Computed values

We ran r²SCAN+rVV10 on YOBr [P4/nmm] and found that its mean electron mass is 0.66 m_e.
When MnPb2I6 [#166] is calculated with r²SCAN, the magnetisation μ0M in r2SCAN is 0.17 T.